Calculated properties

LiMgH2(BH4) (#5) | r²SCAN | magnetic moment 0.00 μB per formula unit
VSnS3Se (P21/m) | LDA (remark: another spin order may be lower) | total magnetic moment per formula unit 0.72 μB
MoZr2Se6 (#12) | rVV10 (remark: not the ground state) | net moment 1.43 μB/formula unit
CeRh3 (Pm-3m) | LAK | net magnetic moment 0.00 μB/formula unit
Mo2BC (molybdenum boron carbide) (#63) | r²SCAN+rVV10 | total spin moment per formula unit 0.00 μB
FeCo3PdNi3 (#99) | AM05 (remark: another spin order may be lower) | total magnetic moment per formula unit 10.25 μB
ScVSi (#129) | PBEsol+SOC (remark: doubtful: the run may have ended in a false, metastable or unconverged electronic or spin state) | magnetic moment 0.00 μB per formula unit
CdI2-type zirconium(IV) telluride | r²SCAN+D4 | total magnetization per formula unit 0.00 μ_B
VFeMo6B8 (#8) | r²SCAN (remark: another spin order may be lower) | magnetic moment 3.02 μB per formula unit
Zr3BeO (Cmcm) | r²SCAN | net moment 0.00 μB/formula unit
Sc2MnRu3Si4 (#21) | PBEsol (remark: doubtful: it relaxed to a cell whose proportions differ from the given one's by over 8%; another spin order may be lower) | magnetic moment 2.07 μB/formula unit
CrMoN2 (#123) | AM05 (remark: another spin order may be lower) | magnetic moment 2.06 μB per formula unit